Sr₂PtGa₃Al₄ (space group P4̄m2); r2SCAN; ratio of absorption cross-section to particle volume for a small sphere suspended in water at wavelengths of 400 to 700 nm 12 μm²/μm³; ratio of absorption cross-section to particle volume for a small sphere suspended in water at wavelengths of 700 to 1350 nm 6.7 μm²/μm³
VCr₃Al₂ (space group P4mm); r2SCAN; μ_0M_s 0.056 T; spin polarization of the density of states at the Fermi level -33 %
MnGe2Se4 (space group Pnma), (100) surface; r2SCAN; specific surface energy 0.1 J/m^2
GdₓY₁₋ₓAlO₃ (x = 0.375) (space group Pnma), random substitutional alloy; HSE06; calculated electronic band gap 7.1 eV